trigonal PdFeMn in P3m1 / DFT (LDA) / unit-cell volume 34.31 Å³ / number of atoms in the cell 3
tetragonal Sn4InPdY2 in P4/mmm / DFT-PBEsol / unit-cell volume (Z = 1) 182.3 Å³
rhombohedral VHfTi2N4 in R3m / PET-OMat-S (machine-learned potential) / unit-cell volume (hexagonal axes) 239.1 Å³ / number of formula units Z 3
K3BiO4 in P-1 / DFT-PBE / unit-cell volume (Z = 2) 320.8 Å³
rhombohedral GaLuO3 in R-3 / DFT-r2SCAN / unit-cell volume (hexagonal axes) 345.3 Å³ / number of formula units Z 6
Mo6B3C in Amm2 / OFR2 / unit-cell volume 224.0 Å³ / number of formula units Z 2 / volume per atom 11.20 Å³
orthorhombic Al3CoTi2 in Pmm2 / DFT-PBEsol / unit-cell volume 173.2 Å³ / number of atoms in the cell 12
LiReCl6 in C2/m / rVV10 / unit-cell volume 368.5 Å³ / number of formula units Z 2
cubic SnTaBa2O6 in Fm-3m / DFT-PBEsol / unit-cell volume 592.0 Å³ / number of formula units Z 4
monoclinic Na2SbAsTe4 in P2/m / r2SCAN+rVV10 / unit-cell volume 237.6 Å³ / number of atoms in the cell 8 / volume per atom 29.70 Å³
orthorhombic Zn6Ni6Ca in Immm / DFT-r2SCAN / unit-cell volume 343.2 Å³ / number of formula units Z 2
tetragonal AuScF4 in P4/mmm / rev-vdW-DF2 / unit-cell volume (Z = 1) 79.20 Å³
ZnBe2Cl6 in Fdd2 / DFT-PBE / unit-cell volume (72 atoms) 1960 Å³ / volume per atom 27.22 Å³
wolframite-type scandium orthoniobate / MACE-MPA-0 (machine-learned potential) / unit-cell volume 144.8 Å³ / number of atoms in the cell 12
rhombohedral Zr5Hf2B4N4 in R3m / DFT-r2SCAN / unit-cell volume (hexagonal axes, Z = 3) 545.9 Å³ / volume per atom 12.13 Å³
GeSi2N4 in Cc / PET-OMat-S (machine-learned potential) / unit-cell volume (Z = 4) 290.2 Å³
cubic PbNa in Pm-3m / DFT-r2SCAN / unit-cell volume 54.43 Å³ / number of formula units Z 1
scheelite-type lutetium vanadate in I41/a / PET-MAD-S 1.6 (machine-learned potential) / unit-cell volume (24 atoms) 271.4 Å³
monoclinic GaY4Si3 in Cm / DFT-PBEsol / unit-cell volume 345.2 Å³ / number of atoms in the cell 16
monoclinic Fe5VC2 in P21 / DFT-PBEsol / unit-cell volume 144.0 Å³ / number of atoms in the cell 16
CdSnCl6 in R-3 / DFT-r2SCAN / unit-cell volume (hexagonal axes) 599.4 Å³ / number of atoms in the cell 24
cubic CuIrSc2 in Fm-3m / r2SCAN+SOC / unit-cell volume 267.3 Å³ / number of atoms in the cell 16
monoclinic GeBrCl in Pc / optB88-vdW / unit-cell volume (12 atoms) 341.9 Å³
MgZnO2 in P4/mmm / DFT-PBE / unit-cell volume 39.62 Å³ / number of formula units Z 1 / volume per atom 9.904 Å³
hexagonal Ag2Ti in P6/mmm / BEEF-vdW / unit-cell volume 53.50 Å³ / number of atoms in the cell 3
cubic InRhTb4 in F-43m / DFT-r2SCAN / unit-cell volume 2540 Å³ / number of formula units Z 16
Co2InGe6 in P4/mbm / DFT-PBE / unit-cell volume (18 atoms) 305.5 Å³
orthorhombic InAuCa in Pnma / DFT-PBEsol / unit-cell volume 279.4 Å³ / number of atoms in the cell 12
Y4CuAg3 in P4/mmm / DFT-r2SCAN / unit-cell volume (8 atoms) 184.6 Å³ / volume per atom 23.07 Å³
anti-ReO3 cuprous nitride / PBEsol+U / unit-cell volume 54.98 Å³ / number of atoms in the cell 4
monoclinic BAsO3Se in P21 / r2SCAN+rVV10 / unit-cell volume (72 atoms) 1070 Å³ / volume per atom 14.86 Å³
triclinic Hg2Ca13 in P-1 / DFT-r2SCAN / unit-cell volume (Z = 1) 584.7 Å³ / volume per atom 38.98 Å³